First-principles data

Within r²SCAN, Re in dilute solid solution in Ti11ReB24 (R-3m) is found to have a dissolution energy of the dopant of -0.02 eV, an enthalpy of solution of the dopant at saturation of 1.36 eV, a solute misfit volume ΔV of -0.9 Å³ and a solute-vacancy binding energy of 1.07 eV.

Co in dilute solid solution in CoAl31 (Pm-3m) was studied in r²SCAN, where its dissolution energy of the dopant equals -0.45 eV, its enthalpy of solution of the dopant at saturation equals 1.10 eV, its solute misfit volume ΔV equals -10.7 Å³ and its solute-vacancy binding energy equals -0.03 eV.